Computed values

At the r²SCAN+rVV10 level, Na2MgPo2 (Ibam) shows a principal component of the electric field gradient at the sodium site of -0.55 ×10²¹ V/m², an EFG asymmetry parameter η at the Na site of 0.25, a size of the Na NMR quadrupolar coupling C_Q of 1.38 MHz, a highest Na NQR frequency of 0.699 MHz, a principal component of the electric field gradient at the magnesium site of 0.39 ×10²¹ V/m² and an EFG asymmetry parameter η at the Mg site of 0.40.

At the r²SCAN+U level, K2NaCo(NO2)6 (Fm-3) shows a principal component of the electric field gradient at the potassium site of 0.00 ×10²¹ V/m², a principal component of the electric field gradient at the sodium site of 0.00 ×10²¹ V/m², a principal component of the electric field gradient at the cobalt site of 0.00 ×10²¹ V/m², a principal component of the electric field gradient at the nitrogen site of -7.89 ×10²¹ V/m², an EFG asymmetry parameter η at the N site of 0.30 and a size of the N NMR quadrupolar coupling C_Q of 3.90 MHz.